Simulation summary

Stillinger-Weber (force field) predicts that Cd4ZnSSe4 in Imm2, #44 has a unit cell volume of 521.0 Å³ and a number of formula units Z of 2. r2SCAN+rVV10 predicts that Ac2Ge2Te in R-3m, #166 has a volume of the conventional unit cell (hexagonal axes) of 459.6 Å³ and a number of formula units Z of 3. r2SCAN+SOC predicts that K2AcSbTe4 in P2/m, #10 has a unit cell volume of 312.3 Å³ and a number of formula units Z of 1. TPSS gives Si4GeSn3 in P2, #3 a volume of the conventional unit cell (8 atoms) of 207.6 Å³.